First-principles data

Within r²SCAN+rVV10, monoclinic Ba₂ZnGeO [P2₁/m, no. 11] is found to have a phonon contribution to the Helmholtz free energy (T = 50 K) of 25 meV per atom, a phonon contribution to the Helmholtz free energy (T = 100 K) of 19 meV per atom, a phonon contribution to the Helmholtz free energy (T = 200 K) of -5 meV per atom, a phonon contribution to the Helmholtz free energy (T = 298 K) of -41 meV per atom, a phonon contribution to the Helmholtz free energy (T = 600 K) of -195 meV per atom and a phonon contribution to the Helmholtz free energy (T = 1000 K) of -457 meV per atom.

LaTa(PO4)2(SO4) [Cc] was studied in r2SCAN, where its phonon contribution to the Helmholtz free energy (T = 50 K) equals 90 meV per atom, its phonon contribution to the Helmholtz free energy (T = 100 K) equals 88 meV per atom, its phonon contribution to the Helmholtz free energy (T = 200 K) equals 78 meV per atom, its phonon contribution to the Helmholtz free energy (T = 298 K) equals 62 meV per atom, its phonon contribution to the Helmholtz free energy (T = 600 K) equals -19 meV per atom and its phonon contribution to the Helmholtz free energy (T = 1000 K) equals -178 meV per atom.